Calculated properties

According to r²SCAN+rVV10, KNaPb2Se3 in Cc has a volume of the unit cell of 898.8 Å³ and a number of formula units Z of 4.

According to optPBE-vdW, Pt2Se5TeZr in #8 has a volume of the unit cell of 460.6 Å³, a number of formula units Z of 2 and a volume per atom of 25.59 Å³.

According to PBE, CoNiRuSi6 in #156 has a volume of the unit cell of 123.7 Å³ and a number of atoms in the cell of 9.

According to r2SCAN, WO3 in Pnma has a volume of the unit cell (16 atoms) of 208.8 Å³.

According to r2SCAN, Sr6Y2Al4O15 in C2 has a volume of the unit cell (Z = 2) of 775.4 Å³.

According to r2SCAN, AgAl2CuTe4 in #82 has a volume of the unit cell (16 atoms) of 463.7 Å³ and a volume per atom of 28.98 Å³.

According to PBEsol, BaGe2LaRu2 in #99 has a volume of the unit cell of 141.6 Å³, a number of formula units Z of 1 and a volume per atom of 23.60 Å³.

At the r²SCAN+rVV10 level, sodalite-type aluminum phosphate in #218 shows a volume of the unit cell (Z = 6) of 683.3 Å³.

According to SevenNet-0 (machine-learned potential), BaGe4Ni2SrZn2 in #21 has a volume of the unit cell (20 atoms) of 397.6 Å³ and a volume per atom of 19.88 Å³.

At the PET-OMat-S (machine-learned potential) level, InLaSb in #109 shows a volume of the unit cell (12 atoms) of 379.0 Å³.

According to r2SCAN, Cr3Fe4Ta8V in #123 has a volume of the unit cell (16 atoms) of 233.3 Å³.

At the r2SCAN level, BaAl2Si2 in Pnma shows a volume of the unit cell of 468.6 Å³ and a number of formula units Z of 4.

According to PET-OMAD-S+D3(BJ) (machine-learned potential), Ag4Cl2IBr in I-4 has a volume of the unit cell (16 atoms) of 434.4 Å³.

At the r2SCAN level, Fe2Pt3Si in #12 shows a volume of the unit cell (12 atoms) of 168.5 Å³.

At the r²SCAN+rVV10 level, Ag2In2SeTe3 in #5 shows a volume of the unit cell (16 atoms) of 510.2 Å³.

At the r2SCAN level, C2Hf3ScSe2 in #156 shows a volume of the unit cell (8 atoms) of 127.6 Å³ and a volume per atom of 15.95 Å³.

According to PBE, B2O6SiSr in #40 has a volume of the unit cell (Z = 4) of 445.2 Å³.

At the r2SCAN level, TiCu3 in Pm-3m shows a volume of the unit cell (4 atoms) of 52.38 Å³ and a volume per atom of 13.09 Å³.

At the EAM (force field) level, AgTa8 in #139 shows a volume of the unit cell (18 atoms) of 326.1 Å³.

At the GAM level, Se7Sr3Zr2 in #139 shows a volume of the unit cell of 729.6 Å³ and a number of formula units Z of 2.

According to PBEsol, RuSiZn2 in #194 has a volume of the unit cell (Z = 2) of 115.1 Å³.

At the r²SCAN+rVV10 level, GaSn5Te6 in C2/m shows a volume of the unit cell (Z = 2) of 731.8 Å³ and a volume per atom of 30.49 Å³.

At the PBE+U level, SrNiInF7 in C2/c shows a volume of the unit cell (40 atoms) of 543.2 Å³ and a volume per atom of 13.58 Å³.

At the PET-MAD-S 1.6 (machine-learned potential) level, AgF3Rb in #140 (remark: doubtful) shows a volume of the unit cell of 331.2 Å³ and a number of atoms in the cell of 20.

At the r²SCAN+rVV10 level, Li3ZnInSi2 in P63mc shows a volume of the unit cell (Z = 2) of 247.0 Å³.

According to PBEsol, Sc2HfSe4 in C2/m has a volume of the unit cell (Z = 2) of 299.7 Å³.

According to r2SCAN, AlGa3P4 in #121 has a volume of the unit cell of 325.4 Å³, a number of formula units Z of 2 and a volume per atom of 20.34 Å³.

At the PET-MAD-S 1.6 (machine-learned potential) level, CIn2 in #194 shows a volume of the unit cell of 112.4 Å³ and a number of atoms in the cell of 6.

According to PBE, ordered ZnSe0.2Te0.8 in #160 has a volume of the unit cell (hexagonal axes) of 857.9 Å³ and a number of atoms in the cell of 30.

According to HSE06, Cl16F16K7LiSc8 in #42 has a volume of the unit cell of 4372 Å³ and a number of formula units Z of 4.

At the PET-OMat-S (machine-learned potential) level, D022-Ga3Ti shows a volume of the unit cell (8 atoms) of 127.2 Å³.

According to MACE-MPA-0+D3(BJ) (machine-learned potential), BrCl3Ta in #12 has a volume of the unit cell (Z = 4) of 514.3 Å³.